Simulation summary

r2SCAN+U gives Li4Cu3MnO8 in R-3m a formation energy per atom of -1.6 eV atom⁻¹.